monoclinic niobium triselenide in P2_1/m / r2SCAN+rVV10 / elastic stiffness constant C44 22.1 GPa / elastic stiffness constant C55 7.9 GPa / elastic stiffness constant C66 36.7 GPa / elastic stiffness constant C15 -1.0 GPa / elastic stiffness constant C25 -0.2 GPa / elastic stiffness constant C35 1.1 GPa
monoclinic HfCu2Te3 in C2/m, missing tellurium atom, Wyckoff position 4i (0.42, 0, 0.64), at the chemical potential limit that most favours the defect / r2SCAN with HSE06 band edges / energy of defect formation with the Fermi level at the gap centre 2.81 eV
InAlSb2 in P-4m2 / r2SCAN+rVV10 and r2SCAN / strongest infrared line wavenumber 299 cm⁻¹ / integrated intensity of the strongest infrared absorption band 372 km/mol / summed IR intensity ΣI_IR 699 km/mol / highest polar longitudinal optical phonon frequency 322 cm⁻¹
orthorhombic SnHgCu2Se4 in Pmn2_1, hole-type charge carriers / r2SCAN + spin-orbit coupling (remark: The undoped crystal's own electrons and holes change the coefficient by 10 μV/K or more up to 10¹⁹ per cm³ at 300 K, up to 10²⁰ at 600 K and up to 10²⁰ at 900 K, and the second set's often at heavier doping and lower temperature too. Those values, of which some even have their sign reversed, hang on the gap, and on giving electrons and holes the same relaxation time. r2SCAN can close a real gap) / maximum S²σ/τ at 300 K 8.6 ×10¹⁰ W/(m K² s) / maximum S²σ/τ at 600 K 24 ×10¹⁰ W/(m K² s) / maximum S²σ/τ at 900 K 35 ×10¹⁰ W/(m K² s)
KAuS in Cmcm / r2SCAN and r2SCAN+rVV10 / static dielectric constant 8.2
triclinic C8H5BF3IO4 in P-1 / r2SCAN+rVV10 / energy above the hull (EAH) 388 meV/atom / crystal binding energy relative to isolated atoms 5.03 eV per atom / D_calc 2.41 g/cm³ / formation energy per atom including spin-orbit coupling -0.705 eV per atom
orthorhombic ZnCu2La3 in Cmmm / DFT (r2SCAN) / enthalpy of formation -0.18 eV per atom
cubic Hg4Cd3ZnMg4 in P-43m / DFT (PBEsol) / Poisson's ratio (Voigt–Reuss–Hill average) 0.426 / aggregate compressional wave velocity VP 2.743 km/s / transverse elastic wave velocity in the polycrystal 0.983 km/s / θD from elastic constants 116.8 K